| Formula | Symmetry | System | Method | Remark | Result |
|---|---|---|---|---|---|
| Mg2 Se1 Te1 | #156 | F on the Te site, in the growth that favours it most | r2SCAN+rVV10 with HSE06 band edges | further charges may be stable | E_form at the VBM (q = +1) -0.65 eV; E_form at the VBM (q = -1) 4.08 eV |
| HgInAsSe | R3m | Hg on In's site, in the growth that favours it most | r2SCAN+rVV10 with HSE06 band edges | - | E_form at the VBM (q = +1) 1.77 eV; E_form at the VBM (q = 0) 1.10 eV; E_form at the VBM (q = -1) 1.12 eV |